{"compound": "Hg2 P4 Sr3", "space_group": "C2/m", "method": "DFT-r2SCAN", "cell volume V [Å³]": 447.9, "number of atoms in the cell": 18, "volume per atom [Å³]": 24.89}
{"compound": "Fe3 Sn1", "space_group": "P6₃/mmc", "method": "PET-OMat-S (machine-learned potential)", "cell volume V [Å³]": 111.2, "number of atoms in the cell": 8}
{"compound": "Nb2 Se5 Ta1", "space_group": "P2₁/m", "method": "r2SCAN+rVV10", "cell volume V (64 atoms) [Å³]": 1363, "volume per atom [Å³]": 21.29}
{"compound": "antiperovskite Co₃SnC", "space_group": "Pm3̄m", "method": "DFT-r2SCAN", "cell volume V [Å³]": 55.95, "number of atoms in the cell": 5}
{"compound": "Ti4Ru2C3N3", "space_group": "Pm", "method": "DFT-PBEsol", "cell volume V [Å³]": 116.5, "number of atoms in the cell": 12, "volume per atom [Å³]": 9.707}
{"compound": "CrSn4", "space_group": "Im-3m", "method": "GAM", "cell volume V (Z = 2) [Å³]": 278.7}
{"compound": "In1 Se1", "space_group": "Pnnm", "method": "PET-MAD-S 1.6 (machine-learned potential)", "remark": "doubtful: it relaxed to a cell whose proportions differ from the given one's by over 8%", "cell volume V [Å³]": 220.5, "number of formula units Z": 4}
{"compound": "As1 Bi1 Li2 O8 Pt4", "space_group": "P4mm", "method": "DFT-PBE", "cell volume V [Å³]": 210.8, "number of atoms in the cell": 16, "volume per atom [Å³]": 13.17}